formula  space group  theory  result
Ca1 Gd2 Ni2 Sn7  Cmmm  r2SCAN  conventional cell volume 562.8 Å³; number of atoms in the cell 24
Li5 Mn1 Ni4 O10  P1̄  r2SCAN+U  conventional cell volume 339.6 Å³; number of formula units Z 2; volume per atom 8.490 Å³